| crystal | space group | functional | result |
|---|---|---|---|
| W2Ag | #164 | DFT (PBE) | unit cell volume (3 atoms) 49.47 Å³ |
| AgGa2 | #166 | DFT (PBE) | unit cell volume (hexagonal axes) 164.5 Å³; number of atoms in the cell 9; volume per atom 18.27 Å³ |